Computed values

We ran r²SCAN on monoclinic RbSiH2 [C2, monoclinic] and found that its volume of the unit cell (16 atoms) is 387.5 Å³.
When Mg2GaSbO6 [R3] is calculated with r²SCAN, the volume of the unit cell (hexagonal axes) is 311.1 Å³ and the number of formula units Z is 3.
When B2 FeRh [Pm-3m, cubic] is calculated with r²SCAN, the volume of the unit cell is 26.80 Å³, the number of formula units Z is 1 and the volume per atom is 13.40 Å³.
When Bi2Ru2O7 [Fd-3m] is calculated with LDA, the volume of the unit cell (Z = 8) is 1054 Å³ and the volume per atom is 11.97 Å³.